formula  symmetry  theory  remark  result  experiment
amorphous Mo14N10Ni76  -  r2SCAN  a learned potential made the glass  density 8.922 g/cm³; mean coordination 11.427; mean bond length 2.485 Å; formation energy 0.101 eV/atom  -
Cu2MoO4  #125  r²SCAN+U  -  density 5.09 g/cm³  -
amorphous Si0.47Y0.25Al0.18Ti0.1OxNy (N/(N+O) = 0.36)  -  a learned potential  -  density 3.573 g/cm³; number density 79.301 atoms/nm³; mean coordination of the cations 4.793  -
BaAu3B2  P6/mmm  r2SCAN  -  density 12.36 g/cm³; mean distance to the nearest neighbour 2.488 Å; lattice constant a 6.084 Å; lattice constant c 3.143 Å; mean distance from the Au site to its 4 nearest neighbours 2.357 Å  -
amorphous Si0.81Ta0.12Ti0.07O2.06  -  a learned potential  -  density 2.802 g/cm³; number density 63.908 atoms/nm³; mean coordination of the cations 4.150  -
Pa2OsAl3  #194  r2SCAN  -  density 10.87 g/cm³; cohesive energy 5.72 eV/atom; states at Fermi level 0.719 per eV per atom  -
HfTi2N3  #164  r2SCAN  -  density 8.55 g/cm³; energy above competing phases 37 meV/atom; cohesive energy 6.91 eV/atom; states at Fermi level 0.36 per eV per atom  -
CuTi2S4  R-3m  r2SCAN  -  density 3.87 g/cm³  -
ordered AgIn0.5Ga1.5  #166  r2SCAN  -  density 7.88 g/cm³  -
Ba3GeSn2O9  #164  r2SCAN  -  density 7.191 g/cm³; mean distance to the nearest neighbour 2.162 Å; lattice constant a 5.732 Å; lattice constant c 7.027 Å; mean distance from the Ge site to its 6 nearest neighbours 1.940 Å  -
orthorhombic gadolinium orthoferrite  -  r2SCAN  -  density 7.56 g/cm³; energy above competing phases -4 meV/atom; cohesive energy 6.20 eV/atom  density 7.531 g/cm³ (perovskite, from unit-cell volume)
CuMg5O6  C2  r²SCAN+U  -  density 4.16 g/cm³; energy above competing phases 17 meV/atom  -
Ba3Al2As4  #15  r²SCAN+rVV10  -  density 4.75 g/cm³; energy above competing phases 10 meV/atom; cohesive energy 4.11 eV/atom  Ba3Al2As4 (orthorhombic): density 4.909 g/cm³ (200 K, from X-ray cell)
Lu2Se3  P-1  r2SCAN  -  density 7.20 g/cm³; energy above competing phases 36 meV/atom; cohesive energy 5.31 eV/atom  -
CuNbO3  #12  r2SCAN  -  density 4.93 g/cm³; energy above competing phases 32 meV/atom; cohesive energy 5.90 eV/atom  -
MgNb2Si  #26  r2SCAN  -  density 5.53 g/cm³; energy above competing phases 64 meV/atom; cohesive energy 5.24 eV/atom; states at Fermi level 0.39 per eV per atom  -